Ba4FeRe2O12 in C2/m | r²SCAN+U | atomic volume: 13.9 Å³/atom
AcPaMoO6 in Pc, No. 7 | r2SCAN | closest Mo–O contact distance: 1.97 Å | closest Pa–O contact distance: 2.16 Å | closest Ac–O contact distance: 2.41 Å
Fr2KAmCl6 in Fm-3m, No. 225 | r²SCAN+rVV10 | closest Am–Cl contact distance: 2.69 Å | closest K–Cl contact distance: 2.93 Å | closest Fr–Cl contact distance: 3.98 Å
BaGeSe2 in C2/c, No. 15 | HSE06 | computed smallest direct band-gap energy E_g,dir: 2.24 eV | computed band gap including spin-orbit coupling: 2.16 eV
Pd3Pt4Al in I4/mmm, No. 139 | r2SCAN | formation energy: -0.38 eV atom⁻¹
Y6C3SeS2 in C2/m, No. 12 | r2SCAN | electric field gradient V_zz at Se: 2.08 ×10²¹ V/m² | Se quadrupolar asymmetry parameter η_Q: 0.27 | electric field gradient V_zz at S: 1.22 ×10²¹ V/m² | S quadrupolar asymmetry parameter η_Q: 0.09 | modulus of the sulfur nuclear quadrupole coupling e²Qq/h: 2.05 MHz | position of the highest-frequency peak in the sulfur NQR spectrum: 1.03 MHz
Sb2Te2S in Pnma, No. 62 | vdW-DF3-opt2 | formation energy: -0.13 eV atom⁻¹
cubic Al (111) on a cubic Pd3Sn (111) substrate | r²SCAN+rVV10 | work of separation: 3.28 J m-2 | shortest nearest-neighbor distance across the interface: 2.57 Å | interfacial contact potential: -0.600 eV
CuMnV4O12 in C2, No. 5 | r²SCAN+U | effective hole mass along a direction tilted 17° from the c axis: 11 m0 | b-axis hole mass m_h,b: 22 m0 | m_h at 17° to the (100) plane normal: 31 m0
La2ZrO5 in Pnma | r2SCAN | upper limit of the phonon spectrum: 736 cm⁻¹ | frequency of the highest longitudinal optical (LO) mode at the Γ point: 666 cm⁻¹ | phonon band centre: 292 cm⁻¹ | Θ_D from the first moment of the phonon DOS: 560 K | maximum phonon gap width Δω_max: 0 cm⁻¹ | E_ZPE: 54.3 meV atom⁻¹
Hf5CuBi3 in P63/mcm, No. 193, (0001) surface plane | r2SCAN | γ_surf: 1.28 J m-2
ordered In0.5Al0.5P0.5Sb0.5 in Pm, No. 6 | rev-vdW-DF2 | atomic volume: 27.5 Å³/atom
C6H9NO5S in P21, No. 4 | r²SCAN+rVV10 | incompressibility: 22 GPa
Ni6PtSb in Fm-3m, No. 225 | r2SCAN | incompressibility: 196 GPa
Ti8MnCu3 in P4/mmm | r2SCAN | intraband plasma frequency: 3.00 eV | rms Fermi velocity ⟨v_F²⟩^(1/2): 2.93 ×10⁵ m/s | λ × ρ_0: 18.0 ×10⁻¹⁶ Ω m² | ħω_p,min: 1.94 eV | maximum plasma frequency: 3.40 eV | ρλ along the most favorable axis: 14.0 ×10⁻¹⁶ Ω m²
IrSbTe in P213, interstitial H | r²SCAN with HSE06 band edges | (+/0) charge transition level above the VBM: 1.23 eV | (+/0) charge transition level below the CBM: 0.03 eV
Sc2AuS in Cmcm, No. 63 | r2SCAN | bandwidth of hyperbolic dispersion: 0.00 eV | average interband contribution to Im(ε) in the 800–2500 nm range: 27
CoRh2InB in P4/mmm | r2SCAN | saturation magnetisation μ_0M_s: 0.024 T | spin polarization at the Fermi level: 1 %
HgTlBiSnBr4 in Cm, No. 8 | r²SCAN+D3(BJ) | formation energy: -0.71 eV atom⁻¹
La2Mg in I4/mmm, No. 139 | r2SCAN | N(E_F): 0.69 per eV per atom
MoSTe in P-6m2, No. 187 | rVV10 | lowest zone-center optical phonon frequency (negative if imaginary): 27.22 cm⁻¹
Mn13Co10B6 in Fm-3m, No. 225 | r2SCAN | formation energy: -0.12 eV atom⁻¹
Pt9Zn2Sn in P4/mmm, No. 123, Al-for-Pt substitution (Al_Pt) (site 2 of 4), 1/18 substitution | MS-PBEl | average DOS within approximately ±0.4 eV of the Fermi level: 0.535 states/eV per atom
ErNiGeSi2 in Cmmm, (010) surface, no spin | r2SCAN | work function: 5.16 eV
YIrO4 in P21/c, No. 14 | HSE06 | computed smallest direct band-gap energy E_g,dir: 1.28 eV
HfZrBiP in P-6m2, No. 187 | r2SCAN (remark: metallic, and in good metals electrons carry most of the heat) | bulk/shear modulus ratio: 1.70 | compressional wave velocity: 4.61 km s⁻¹ | shear sound velocity: 2.65 km s⁻¹ | average acoustic velocity: 2.94 km s⁻¹ | θ_D: 314 K | minimum lattice contribution to the thermal conductivity: 0.71 W/(m K)
Sc2MgPd2 in P4/mbm, No. 127 | r2SCAN | intraband plasma frequency: 3.94 eV | rms Fermi velocity ⟨v_F²⟩^(1/2): 3.89 ×10⁵ m/s | λ × ρ_0: 14.2 ×10⁻¹⁶ Ω m² | ħω_p,min: 2.64 eV | maximum plasma frequency: 4.46 eV | ρλ along the most favorable axis: 11.8 ×10⁻¹⁶ Ω m²
C14H18N4O4 in P21/c, No. 14 | r²SCAN+rVV10 | mean atoms-in-molecules (AIM) basin volume for C: 8.8 Å3 | mean atoms-in-molecules (AIM) basin volume for H: 4.9 Å3 | mean atoms-in-molecules (AIM) basin volume for O: 17.2 Å3 | mean atoms-in-molecules (AIM) basin volume for N: 13.6 Å3
C15H15MnN4O5 in P-1, No. 2 | r²SCAN+rVV10 | average partial charge on manganese by Bader partitioning: 1.28 e | average partial charge on carbon by Bader partitioning: 0.48 e | average partial charge on oxygen by Bader partitioning: -1.22 e | average partial charge on nitrogen by Bader partitioning: -0.84 e | average partial charge on hydrogen by Bader partitioning: 0.07 e
Na4FeO3 in Cc, No. 9 | r²SCAN+U | modulus of rigidity: 23.1 GPa | Young modulus: 60.3 GPa | Poisson's ratio: 0.30 | theoretical density: 2.76 g/cm3 | inverse volume compressibility: 50.4 GPa | elastic anisotropy index Aᵁ: 0.36; vs measured: density = 2.75 g/cm³ (single crystal)
Sr3Te2S in I4/mmm, No. 139, Sr-site vacancy (V_Sr), site 2a: 0 0 0 | r²SCAN+rVV10 with HSE06 band edges | (-/2-) charge transition level above the VBM: 0.68 eV | (-/2-) charge transition level below the CBM: 1.82 eV
YScMg2 in P4/mmm | r2SCAN | paramagnetic Curie temperature θ_p: 16 K